First-principles data

1. VMoRh10 (Imm2): DFT (PBEsol) volume of the conventional unit cell (Z = 2) 324.8 Å³, volume per atom 13.53 Å³
2. W₃Mo (P4₂/mmc): DFT (PBE) volume of the unit cell 130.5 Å³, number of atoms in the cell 8